Y2AgZn5 in Cmcm, orthorhombic by DFT-r2SCAN => mean Bader effective charge QB of Y 1.69 e, mean Bader effective charge QB of Ag -1.21 e, mean Bader effective charge QB of Zn -0.43 e
Ta5Co in Cmmm, orthorhombic by DFT-r2SCAN => mean Bader effective charge QB of Ta 0.17 e, mean Bader effective charge QB of Co -0.84 e
Sr2AgZn7 in P-4m2, tetragonal by DFT-r2SCAN => mean Bader effective charge QB of Sr 1.39 e, mean Bader effective charge QB of Ag -0.55 e, mean Bader effective charge QB of Zn -0.32 e
CrCo4Ga3 in P4/mmm, tetragonal by DFT-r2SCAN => mean Bader effective charge QB of Cr 0.70 e, mean Bader effective charge QB of Co -0.39 e, mean Bader effective charge QB of Ga 0.29 e
BaMgAgZn2 in Imm2, orthorhombic by DFT-r2SCAN => mean Bader effective charge QB of Ba 1.20 e, mean Bader effective charge QB of Mg 1.33 e, mean Bader effective charge QB of Ag -1.17 e, mean Bader effective charge QB of Zn -0.68 e
Sc6SeO12 in R-3, rhombohedral by DFT-r2SCAN => mean Bader effective charge QB of Sc 2.11 e, mean Bader effective charge QB of Se 2.91 e, mean Bader effective charge QB of O -1.30 e
RbTlS5 in Cm, monoclinic by r2SCAN+rVV10 => mean Bader effective charge QB of Rb 0.83 e, mean Bader effective charge QB of Tl 0.58 e, mean Bader effective charge QB of S -0.28 e
Mg3Cu4Ga4 in Immm, orthorhombic by DFT-r2SCAN => mean Bader effective charge QB of Mg 1.58 e, mean Bader effective charge QB of Cu -0.94 e, mean Bader effective charge QB of Ga -0.24 e